First-principles data

[HSE06] rhombohedral Ba2IrAl [R3m, No. 160]: conventional cell volume (hexagonal axes, Z = 3) = 447.6 Å³
[r2SCAN] trigonal Ga2AlSb3 [P3m1, No. 156]: conventional cell volume (6 atoms) = 174.8 Å³, volume per atom = 29.14 Å³
[PET-OMat-S (machine-learned potential)] hexagonal Na2Be3S4 [P-6m2, No. 187]: conventional cell volume = 183.7 Å³, number of formula units Z = 1
[MACE-MPA-0 (machine-learned potential)] FeB-type hafnium monosilicide [Pnma, No. 62]: conventional cell volume (Z = 4) = 136.2 Å³